When Ir2 Ni1 Os1 Ta2 Zn2 (P-4m2) is calculated with PBEsol+DMFT, the electronic heat capacity coefficient γ is 10.792 mJ/(mol K²).

When ordered Sr0.5Ca0.5In0.5Al0.5 (F-43m) is calculated with r²SCAN, the energy above hull is 105 meV/atom, the cohesive energy is 2.81 eV/atom, the states at Fermi level is 0.50 per eV per atom, the unenhanced Sommerfeld coefficient is 2.34 mJ/(mol K²) and the density is 3.79 g/cm³.

When scandium(III) telluride (Sc2Te3) (P21/m) is calculated with r²SCAN+rVV10, harmonic, the ratio of the lowest phonon gap's upper edge to its lower (1 if there is no gap) by r2SCAN is 1.17, the zero-point energy by r2SCAN is 24.9 meV per atom and the vibrational entropy at 298 K by r2SCAN is 198.0 J/(mol K).

We ran r²SCAN+rVV10 on Ba1 Bi1 Sn1 (Cmcm) and found that its energy above hull is 57 meV/atom, its cohesive energy is 3.46 eV/atom, its states at Fermi level is 0.37 per eV per atom, its unenhanced Sommerfeld coefficient is 2.58 mJ/(mol K²), its density is 7.30 g/cm³ and its formation energy with spin-orbit coupling is -0.723 eV/atom.

When Co1 Ga4 Sc2 Zn1 (Amm2) is calculated with PBEsol+DMFT, the electronic heat capacity coefficient γ is 8.104 mJ/(mol K²).

When Cu1 Ru4 (I4/m) is calculated with PBEsol+DMFT, the electronic heat capacity coefficient γ is 18.130 mJ/(mol K²).

When Cu1 Ni7 Pt1 Ru3 (Pmmm) is calculated with PBEsol+DMFT, the electronic heat capacity coefficient γ is 78.67 mJ/(mol K²).

When Nb2 Si1 Zr1 (Cmcm) is calculated with r²SCAN, the energy above hull is 96 meV/atom, the cohesive energy is 6.32 eV/atom, the states at Fermi level is 0.76 per eV per atom, the unenhanced Sommerfeld coefficient is 7.20 mJ/(mol K²) and the density is 6.90 g/cm³.

We ran PBEsol+DMFT on Cu1 Ti1 Zr2 (P4/mmm) and found that its electronic heat capacity coefficient γ is 7.624 mJ/(mol K²).

We ran r²SCAN on Al6 La2 Pt1 (P-3m1) and found that its energy above hull is 106 meV/atom, its cohesive energy is 4.52 eV/atom, its states at Fermi level is 0.53 per eV per atom, its unenhanced Sommerfeld coefficient is 11.25 mJ/(mol K²), its density is 5.68 g/cm³ and its formation energy with spin-orbit coupling is -0.621 eV/atom.

We ran PBEsol+DMFT on Ag1 Al3 Ni2 (P4/mmm) and found that its electronic heat capacity coefficient γ is 4.770 mJ/(mol K²).

When MoCuAl4 (I4/mmm) is calculated with PBEsol+DMFT, the electronic heat capacity coefficient γ is 2.244 mJ/(mol K²).

When CuAl2 with Zn on 6 of 16 Al sites is calculated with r²SCAN (remark: it fails the test of stability), the volume change on forming from the elements is 1.11 %, the heat of formation is -0.0841 eV/atom and the energy above competing phases is 0.076 eV/atom.

We ran PBEsol+DMFT on La2Rh2SiGeN2 (Imma) (at 7.5 GPa) and found that its electronic heat capacity coefficient γ is 6.240 mJ/(mol K²).

When Li7 Nb12 O24 (P-1) is calculated with r²SCAN, the energy above hull is 75 meV/atom, the cohesive energy is 6.23 eV/atom, the states at Fermi level is 0.14 per eV per atom, the unenhanced Sommerfeld coefficient is 14.6 mJ/(mol K²) and the density is 5.49 g/cm³.

We ran r²SCAN on Am4 O9 Y1 (Imm2) and found that its energy above hull is 45 meV/atom, its cohesive energy is 6.01 eV/atom, its states at Fermi level is 0.58 per eV per atom, its unenhanced Sommerfeld coefficient is 19.0 mJ/(mol K²), its density is 10.15 g/cm³ and its formation energy with spin-orbit coupling is -3.324 eV/atom.

We ran PBEsol+DMFT at 600 K with a fixed double counting on Fe1 Nb4 P1 (P4/mcc) and found that its magnetic ions' share of the states at the poorer edge of the gap by DMFT, taken as 0 if there is no gap or a wide band sets it is 0.00 % and its electronic heat capacity coefficient by DMFT is 21.78 mJ/(mol K²).

When LaScSi (I4/mmm) is calculated with PBEsol, the lowest optical phonon at the zone centre (negative if imaginary) is 77.79 cm⁻¹, the mean linear thermal expansion coefficient at 300 K is 8.056 10⁻⁶/K, the mean Grüneisen parameter at 300 K is 0.928, the heat capacity at constant pressure at 300 K is 73.62 J/(mol K) and the entropy at 298.15 K is 108.12 J/(mol K).

When Co4 N1 Ni4 (I4/mmm) (+2.4% uniaxial strain along [001]) is calculated with PBEsol+DMFT, the electronic heat capacity coefficient γ is 139.32 mJ/(mol K²).

When ordered Cd0.5Zn0.5Te (P-4m2) is calculated with r²SCAN+rVV10, the bulk modulus at 300 K is 46 GPa, the heat capacity at constant pressure at 300 K is 48.6 J/(mol K) and the specific heat at 300 K is 0.225 J/(g K).

We ran r²SCAN on Al1 As1 Pd6 Sr2 (R-3m) and found that its energy above hull is 103 meV/atom, its cohesive energy is 4.16 eV/atom, its states at Fermi level is 0.11 per eV per atom, its unenhanced Sommerfeld coefficient is 2.6 mJ/(mol K²) and its density is 7.20 g/cm³.

When Dy2Tl (Pmmn) is calculated with r²SCAN, the states at Fermi level is 0.46 per eV per atom, the unenhanced Sommerfeld coefficient is 3.27 mJ/(mol K²), the density is 10.55 g/cm³, the net moment without 4f moments is 0.88 μB per formula unit and the formation energy with spin-orbit coupling is -0.421 eV/atom.

When the (001) surface of MgNi4As2 (P42/mnm) (3.7 Å film) is calculated with PBEsol+DMFT, the electronic heat capacity coefficient γ is 31.038 mJ/(mol K²).

When B2 HfRu (Pm-3m) is calculated with r²SCAN, the vibrational entropy (50 K) is 5.0 J/(mol K), the vibrational entropy (100 K) is 21.0 J/(mol K), the vibrational entropy (200 K) is 48.4 J/(mol K), the vibrational entropy (298 K) is 66.8 J/(mol K), the vibrational entropy (600 K) is 100.6 J/(mol K) and the vibrational entropy (1000 K) is 126.0 J/(mol K).